At the HSE06 hybrid DFT level, Sr₃Ni₆Sb₄As₂ (space group Immm, no. 71) shows a theoretical energy band gap of 0.00 eV.

At the HSE06 hybrid DFT level, KCaSbCl₆ (space group P312, no. 149) shows a theoretical energy band gap of 4.37 eV.

At the r²SCAN+rVV10 level, Fr₂KInBr₆ (space group Fm3̄m, no. 225) shows an energy above the convex hull of 8 meV/atom, a mass per unit volume of 4.75 g cm⁻³ and a formation energy with SOC of -1.641 eV per atom.

At the r²SCAN+rVV10 level, K₃Al₂As₃ (space group P2₁/m, no. 11) shows a stiffness coefficient c11 of 43.5 GPa, a stiffness coefficient c12 of 11.9 GPa, a stiffness coefficient c13 of 15.3 GPa, a stiffness coefficient c22 of 42.0 GPa, a stiffness coefficient c23 of 5.8 GPa and a stiffness coefficient c33 of 58.1 GPa.

According to r²SCAN, against HSE06's band edges, Na_{Sr} in Sr₂PtHfO₆ (space group P2₁/c, no. 14) has a dopant acceptor level above the VBM of 0.47 eV and a deepest defect energy level (above the VBM or below the CBM, whichever is closer) of 0.47 eV.

According to r2SCAN meta-GGA, Sr3LaPt8 (space group R3m) has an interband contribution to ε2 at 3 eV of 12 and an interband contribution to ε2 at 5 eV of 6.9.

At the r2SCAN meta-GGA level, a Rh₂HfSn(112) slab (space group I4/mmm, no. 139) shows a work function φ of 4.15 eV.

At the HSE06 hybrid DFT level, La₂FeZnO₆ (space group R3̄, no. 148) (15 GPa) shows a cell volume per atom of 10.8 Å^3/atom.

According to r²SCAN+rVV10, Cd₂ZrF₈·6H₂O (space group C2/c, no. 15) has an electron effective mass at 3° from the normal to the ab plane of 0.56 m₀, a conduction-band effective mass along b of 0.57 m₀ and an effective mass of electrons at an angle of 3° to the crystallographic a axis of 0.58 m₀.

At the r²SCAN+U level, pyrochlore Er₂V₂O₇ shows a Nv at 300 K of 1.5e+21 cm^-3, a valence-band separation Ev1 − Ev2 within the VBM spin channel of 0.00 eV and an energy separation between the spin-up and spin-down valence-band maxima of 1.25 eV.

According to r²SCAN+rVV10, amorphous Sb27Se73 has a harmonic phonon specific heat at 500 K of 0.272 J g⁻¹ K⁻¹ and a harmonic phonon specific heat at 600 K of 0.273 J g⁻¹ K⁻¹.

At the r²SCAN+rVV10 level, the (010) surface of Sr16Ge3As2Te7 (space group P1) shows a γ_surf of 0.62 J m-2.

According to r2SCAN meta-GGA, AgPdInO₄ (space group Imma, no. 74) has a Vzz at the Ag nucleus of 4.91 ×10²¹ V/m², a (Vxx − Vyy)/Vzz at the Ag site of 0.28, a Vzz at the In nucleus of -12.6 ×10²¹ V/m², a (Vxx − Vyy)/Vzz at the In site of 0.78, an abs(CQ) for In of 235 MHz and a highest In NQR frequency of 37.2 MHz.

At the r2SCAN meta-GGA level, AcPuN₂Br (space group P2₁/m, no. 11) shows a net spin moment of 0.00 μB per atom.

At the r2SCAN meta-GGA level, NiRhCu2 (space group P4mm) shows a net spin moment of 0.38 μB per atom.

At the r2SCAN meta-GGA level, HfZr₂Ni₄Sb₄ (space group I4̄2m, no. 121) (for T = 300 K) shows a 50% thermal conductivity accumulation frequency at 100 nm grain size of 69 1/cm and a 90% thermal conductivity accumulation frequency at 100 nm grain size of 156 1/cm.